Calculated properties

compound, space group, theory, result
Pd4Au3, "R-3m, No. 166", DFT-r2SCAN, unit cell volume (hexagonal axes) 337.9 Å³; number of atoms in the cell 21
Ir9Zn5GaSi3, "P4mm, No. 99", DFT-r2SCAN, cell volume 239.6 Å³; number of formula units Z 1
α-BaZn2P2, -, DFT-PBE, conventional cell volume 430.4 Å³; number of formula units Z 4; volume per atom 21.52 Å³
Pd3Ru3GeSi2, P-6, MACE-MPA-0 (machine-learned potential), unit cell volume 128.2 Å³; number of formula units Z 1
NaP2N3F2, "R3, No. 146", DFT-HSE06, "cell volume V (hexagonal axes, 24 atoms) 369.6 Å³; volume per atom 15.40 Å³"
Pd2TeSe3, P21, DFT-PBEsol, cell volume 245.0 Å³; number of formula units Z 2
LiCdGa2, P2/m, MACE-MPA-0 (machine-learned potential), cell volume (12 atoms) 222.1 Å³
Ba3P3O10Cl, "Pca21, No. 29", DFT-HSE06, cell volume V 1150 Å³; number of atoms in the cell 68
VS2, "Pa-3, No. 205", DFT-PBEsol, unit cell volume (12 atoms) 189.9 Å³; volume per atom 15.82 Å³
TiSi, Pm-3m, SevenNet-l3i5 (machine-learned potential), unit cell volume 29.70 Å³; number of formula units Z 1
Cs2LiSbI6, "P4/mmm, No. 123", PET-OMat-S (machine-learned potential), unit cell volume 460.7 Å³; number of atoms in the cell 10
macedonite (PbTiO3), -, rev-vdW-DF2, unit-cell volume (Z = 1) 64.90 Å³; volume per atom 12.98 Å³
Rb2GeClI2Br, "Immm, No. 71", DFT-r2SCAN, volume of the unit cell 531.7 Å³; number of formula units Z 2
TlAl2TeBr5, "P-1, No. 2", HSEsol, conventional cell volume (Z = 2) 667.4 Å³; volume per atom 37.08 Å³
bcc Nb, -, DFT-r2SCAN, unit cell volume (2 atoms) 36.59 Å³; volume per atom 18.29 Å³
PrPd2Hg4Tl3, Amm2, r2SCAN+rVV10, unit cell volume 456.0 Å³; number of atoms in the cell 20